formula  symmetry  functional  result
RuNi₂La₄  I-42d, #122  DFT (r2SCAN)  L* value 82; a* 1; CIE 1976 b* coordinate 2; chroma in the CIE L*a*b* colour space 2
CrInMnS₄  Imma, #74  DFT (r2SCAN)  B/G ratio 2.40; P-wave velocity VP 5.49 km s⁻¹; transverse elastic wave velocity vt 2.84 km s⁻¹; average sound velocity 3.18 km s⁻¹; Debye temperature (ΘD) 347 K; κ_min 0.84 W/mK